Within HSE06, TiIrP (P21/m) is found to have a calculated Eg (with SOC) of 0.00 eV.
Within r2SCAN+U+rVV10, nickel palladium iodide (NiPd₂I₆) (C2/m) is found to have a calculated Eg (with SOC) of 0.00 eV.
Within r2SCAN, palladium gold gallium phosphide (Pd₄AuGaP) (P4/mmm) is found to have a calculated Eg (with SOC) of 0.00 eV.
the V-Ir compound VIr₇ (Fm3̄m) was studied in r2SCAN, where its calculated Eg (with SOC) equals 0.00 eV.
Within HSE06, strontium tin niobium oxide (Sr₃SnNb₈O₂₄) (P1̄) is found to have a calculated Eg (with SOC) of 3.16 eV.
A random substitutional alloy of MgSiₓGe₁₋ₓN₂ (x = 0.75) (Pna2₁) was studied in HSE06, where its calculated Eg (with SOC) equals 5.18 eV, its calculated min. direct gap equals 5.53 eV and its calculated band gap bowing parameter equals 0.37 eV.
SrZr4Te8 (C2/m) was studied in HSE06, where its calculated Eg (with SOC) equals 0.00 eV.
the Hf-Ag-Au compound Hf₂AgAu₃ (P4mm) was studied in r2SCAN, where its calculated Eg (with SOC) equals 0.00 eV.
Within r2SCAN, Mg4PdSn3 (P4/mmm) is found to have a calculated Eg (with SOC) of 0.00 eV.
Within r2SCAN, the W-Pt-Zn compound WPt₁₂Zn₃ (P4/mmm) is found to have a calculated Eg (with SOC) of 0.00 eV.
Sr2Pt3In4 (P-62m) was studied in r2SCAN, where its calculated Eg (with SOC) equals 0.00 eV.
Within r2SCAN, the Ca-Pt-Zn compound Ca₂PtZn (P2₁/m) is found to have a calculated Eg (with SOC) of 0.00 eV.